Crystal & Symmetry & Theory & Result \\
\hline
LaY5P6 & C2/m & r2SCAN meta-GGA & mean Bader basin volume (La) 20.9 Å³; mean Bader basin volume (Y) 15.3 Å³; mean Bader basin volume (P) 31.3 Å³ \\
C14H14N2O2S & P-1 & r2SCAN+rVV10 & mean Bader basin volume (C) 9.9 Å³; mean Bader basin volume (H) 6.2 Å³; mean Bader basin volume (O) 15.7 Å³; mean Bader basin volume (N) 12.7 Å³; mean Bader basin volume (S) 26.1 Å³ \\
In$_{4}$I$_{4}$Br & C2/m & r2SCAN+rVV10 & mean Bader basin volume (In) 28.3 Å³; mean Bader basin volume (I) 48.8 Å³; mean Bader basin volume (Br) 36.5 Å³ \\
TiPtGa2 & P4/mmm & r2SCAN meta-GGA & mean Bader basin volume (Ti) 10.1 Å³; mean Bader basin volume (Pt) 21.6 Å³; mean Bader basin volume (Ga) 14.3 Å³ \\
C$_{26}$H$_{16}$N$_{6}$ & P$\bar{1}$ & r2SCAN+rVV10 & mean Bader basin volume (C) 10.2 Å³; mean Bader basin volume (H) 6.3 Å³; mean Bader basin volume (N) 22.7 Å³ \\
ScAg2Zn9 & R-3m & r2SCAN meta-GGA & mean Bader basin volume (Sc) 12.6 Å³; mean Bader basin volume (Ag) 19.3 Å³; mean Bader basin volume (Zn) 14.7 Å³ \\
ZnCoTi(PO$_{4}$)$_{3}$ & R3c & r2SCAN+U & mean Bader basin volume (Zn) 10.0 Å³; mean Bader basin volume (Co) 7.5 Å³; mean Bader basin volume (Ti) 6.8 Å³; mean Bader basin volume (P) 2.8 Å³; mean Bader basin volume (O) 15.0 Å³ \\
intermetallic Y$_{5}$Mg$_{24}$ & I$\bar{4}$3m & r2SCAN meta-GGA & mean Bader basin volume (Y) 22.6 Å³; mean Bader basin volume (Mg) 21.7 Å³ \\